Calculated properties

Cu3SbSe4 [I-42m] by r2SCAN+rVV10 → shear modulus of elasticity 23 GPa, Young's modulus (Y) 63 GPa [lab value: shear modulus = 19 GPa (298 K), Young's modulus = 53 GPa (298 K)]